compound & space group & method & result \\
\hline
W$_2$ReC$_3$ (tungsten rhenium carbide) & P$\bar{6}$m2 & r²SCAN & cell volume V (6 atoms) 61.50 Å³ \\
MgHgZn$_2$Te$_4$ (magnesium mercury zinc telluride) & I$\bar{4}$2m & r2SCAN+rVV10 & unit cell volume 495.2 Å³; number of formula units Z 2 \\
Pb$_3$MgSe$_4$ (lead magnesium selenide) & R$\bar{3}$m & PET-MAD-S 1.6 (machine-learned potential) & cell volume (hexagonal axes) 652.9 Å³; number of formula units Z 3 \\
face-centered cubic elemental silver & - & EAM (force field) & conventional cell volume (4 atoms) 68.42 Å³ \\
Sb$_3$AsTe$_2$ & P$\bar{3}$m1 & r2SCAN+D4 & unit-cell volume 1090 Å³; number of formula units Z 6 \\
TaGe & P213 & r²SCAN & volume of the conventional unit cell (Z = 4) 133.4 Å³ \\
BiRuTe (bismuth ruthenium telluride) & P2$_1$/c & rev-vdW-DF2 & unit cell volume (12 atoms) 284.3 Å³ \\
RbBr·H$_2$O & Pmma & r2SCAN+rVV10 & unit cell volume 224.3 Å³; number of atoms in the cell 10 \\
ScRh$_2$Si$_2$ (scandium rhodium silicide) & Fmmm & BEEF-vdW & unit-cell volume 313.9 Å³; number of formula units Z 4; volume per atom 15.70 Å³ \\
MgTlO$_6$Cl & P312 & revTPSS & cell volume 100.4 Å³; number of formula units Z 1 \\
LaYN2 & P4/mmm & AM05 & conventional cell volume 65.08 Å³; number of formula units Z 1 \\
RbNaNiP$_2$ (rubidium sodium nickel phosphide) & Cmcm & r²SCAN & conventional cell volume (Z = 4) 443.2 Å³; volume per atom 22.16 Å³ \\
intermetallic CuAu$_4$Sn & R3 & r²SCAN & cell volume (hexagonal axes) 313.9 Å³; number of formula units Z 3 \\
BaCuP & P63/mmc & optB88-vdW & cell volume V 142.8 Å³; number of atoms in the cell 6 \\
CoPt2 & Cmcm & MEAM (force field) & volume of the conventional unit cell (12 atoms) 168.9 Å³ \\
monoclinic SSe$_4$Sr$_6$Te & C2/m & PET-MAD-S 1.6 (machine-learned potential) & unit-cell volume (Z = 2) 751.4 Å³ \\